DFT results

At the r²SCAN+rVV10 level, the ordered Cd0.5Zn0.5Se(112) surface (space group P-4m2, no. 115) (outermost layer Se, subsurface CdZn, from the bulk band edges) shows an E_vac − E_CBM of 4.59 eV.